{"compound": "tungsten rhenium sulfide (WReS4)", "space_group": "P-6m2", "method": "PBE+D3(BJ)", "volume of the conventional unit cell (Z = 1) [Å³]": 102.9}
{"compound": "strontium bismuth sulfide (Sr2Bi2S5)", "space_group": "C2/m", "method": "AM05", "cell volume (18 atoms) [Å³]": 515.8, "volume per atom [Å³]": 28.66}
{"compound": "GeSi7", "space_group": "Cmm2", "method": "DFT-PBE", "conventional cell volume [Å³]": 353.2, "number of formula units Z": 2}
{"compound": "O2Ti(B)", "method": "DFT-HSE06", "cell volume V [Å³]": 283.2, "number of atoms in the cell": 24}
{"compound": "rock-salt CTh", "space_group": "Fm-3m", "method": "DFT-PBEsol", "unit cell volume (Z = 4) [Å³]": 148.4, "volume per atom [Å³]": 18.55}
{"compound": "bismuth scandium telluride (BiScTe3)", "space_group": "R3m", "method": "DFT-r2SCAN", "unit cell volume (hexagonal axes, 15 atoms) [Å³]": 501.0}
{"compound": "Ca4OP2", "space_group": "I4/mmm", "method": "vdW-DF-cx", "volume of the unit cell (Z = 2) [Å³]": 296.2}
{"compound": "NOSb", "space_group": "I212121", "method": "r2SCAN+D3(BJ)", "unit-cell volume [Å³]": 231.1, "number of formula units Z": 4}
{"compound": "SiGe", "space_group": "C2/m", "method": "DFT-PBE", "unit cell volume [Å³]": 530.1, "number of formula units Z": 12}
{"compound": "K2Mn(SO4)F3", "space_group": "P21/c", "method": "r2SCAN+U", "volume of the unit cell [Å³]": 660.9, "number of formula units Z": 4}
{"compound": "zirconium cobalt hydride (ZrCoH3)", "space_group": "Cmcm", "method": "MACE-MPA-0 (machine-learned potential)", "volume of the unit cell [Å³]": 157.0, "number of atoms in the cell": 20}
{"compound": "NaCl-type LuN", "method": "DFT-r2SCAN", "cell volume V [Å³]": 107.4, "number of formula units Z": 4, "volume per atom [Å³]": 13.42}
{"compound": "magnesium mercury oxide (Mg3HgO4)", "space_group": "Imm2", "method": "DFT-r2SCAN", "unit cell volume [Å³]": 200.6, "number of formula units Z": 2}
{"compound": "barium lead tantalum sulfide (Ba3Pb3Ta4S16)", "space_group": "C2/m", "method": "PET-OMat-S (machine-learned potential)", "unit cell volume (52 atoms) [Å³]": 1560}
{"compound": "Sc2PdZn6 intermetallic", "space_group": "C2/m", "method": "DFT-r2SCAN", "unit-cell volume (18 atoms) [Å³]": 290.9, "volume per atom [Å³]": 16.16}
{"compound": "OSSb", "space_group": "I4/mmm", "method": "DFT-HSE06", "unit cell volume [Å³]": 208.0, "number of atoms in the cell": 12}
{"compound": "Ga4S5Se", "space_group": "P1", "method": "r2SCAN+rVV10", "volume of the unit cell [Å³]": 217.8, "number of formula units Z": 1}
{"compound": "MgPd2Zn3 intermetallic", "space_group": "P6/mmm", "method": "mBEEF", "unit-cell volume [Å³]": 94.84, "number of formula units Z": 1}
{"compound": "CMgN2", "space_group": "P63/mmc", "method": "PET-MAD-S 1.6 (machine-learned potential)", "unit cell volume [Å³]": 87.05, "number of atoms in the cell": 8}
{"compound": "CaMgCuS3", "space_group": "P-62m", "method": "DFT-PBE", "cell volume [Å³]": 252.4, "number of formula units Z": 2, "volume per atom [Å³]": 21.04}
{"compound": "calcium manganese copper oxide (Ca3MnCuO5)", "space_group": "Imm2", "method": "MACE-MPA-0 (machine-learned potential)", "unit cell volume (Z = 2) [Å³]": 259.3, "volume per atom [Å³]": 12.96}
{"compound": "STeZn2", "space_group": "Cm", "method": "DFT-PBEsol", "cell volume [Å³]": 557.8, "number of formula units Z": 6, "volume per atom [Å³]": 23.24}
{"compound": "2H delafossite AgAlO2", "method": "DFT-r2SCAN", "cell volume V (Z = 2) [Å³]": 87.92, "volume per atom [Å³]": 10.99}
{"compound": "B2InN5Sc2", "space_group": "Immm", "method": "PET-MAD-S 1.6 (machine-learned potential)", "volume of the unit cell (20 atoms) [Å³]": 201.4}